First-principles data

Compound	Symmetry	Method	Remark	Result
Au4MgZr	Cmmm	r2SCAN	-	energy above the convex hull 0.0 meV/atom; cohesive energy (E_coh) 4.13 eV atom⁻¹; density of states at the Fermi level 0.33 per eV per atom; unrenormalised electronic heat capacity coefficient 4.68 mJ/(mol K²); crystallographic density D_x 13.79 g/cm³; heat of formation with spin-orbit effects included -0.638 eV atom⁻¹
Co2HfY	P4/mmm	r2SCAN	-	energy above the convex hull 11 meV/atom; cohesive energy (E_coh) 5.24 eV atom⁻¹; density of states at the Fermi level 0.42 per eV per atom; unrenormalised electronic heat capacity coefficient 3.92 mJ/(mol K²); crystallographic density D_x 9.17 g/cm³; heat of formation with spin-orbit effects included -0.261 eV atom⁻¹
AlCo2Hf2	Cmmm	r2SCAN	-	energy above the convex hull 153 meV/atom; cohesive energy (E_coh) 5.48 eV atom⁻¹; density of states at the Fermi level 0.49 per eV per atom; unrenormalised electronic heat capacity coefficient 5.80 mJ/(mol K²); crystallographic density D_x 10.3 g/cm³; heat of formation with spin-orbit effects included -0.337 eV atom⁻¹
Cu4LaMg	F-43m	r2SCAN	-	energy above the convex hull 23 meV/atom; cohesive energy (E_coh) 3.69 eV atom⁻¹; density of states at the Fermi level 0.49 per eV per atom; unrenormalised electronic heat capacity coefficient 6.96 mJ/(mol K²); crystallographic density D_x 7.02 g/cm³
CoNi2Zn	P4/mmm	r2SCAN	-	energy above the convex hull 42 meV/atom; cohesive energy (E_coh) 3.97 eV atom⁻¹; density of states at the Fermi level 0.53 per eV per atom; unrenormalised electronic heat capacity coefficient 4.96 mJ/(mol K²); crystallographic density D_x 9.02 g/cm³
Ga4Ru5Ta	P4/mmm	r2SCAN	-	energy above the convex hull 57 meV/atom; cohesive energy (E_coh) 5.50 eV atom⁻¹; density of states at the Fermi level 0.55 per eV per atom; unrenormalised electronic heat capacity coefficient 12.9 mJ/(mol K²); crystallographic density D_x 11.46 g/cm³; heat of formation with spin-orbit effects included -0.421 eV atom⁻¹
FeTe2Y6	P-62m	r²SCAN+rVV10	-	energy above the convex hull 28 meV/atom; cohesive energy (E_coh) 4.70 eV atom⁻¹; density of states at the Fermi level 0.85 per eV per atom; unrenormalised electronic heat capacity coefficient 18.00 mJ/(mol K²); crystallographic density D_x 5.78 g/cm³; heat of formation with spin-orbit effects included -0.692 eV atom⁻¹
La2N6Pm3Pu	C2/m	r2SCAN	4f levels left out	energy above the convex hull 14 meV/atom; density of states at the Fermi level 0.31 per eV per atom; unrenormalised electronic heat capacity coefficient 8.9 mJ/(mol K²); crystallographic density D_x 8.49 g/cm³; total mag. moment w/o 4f contribution 0.00 μB per formula unit